a-HZO (Hf:Zr = 82:18)
functional: r2SCAN+rVV10
remark: a learned potential made the glass; this method failed its lab check; its conductivities tend to be low
thermal conductivity (Allen-Feldman, 600 K): 1.05 W m-1 K-1

LaIr2GeSi [I4mm], Ir_Si⁰, 25-atom cell, from the pure elements
functional: r2SCAN
E_f: 1.78 eV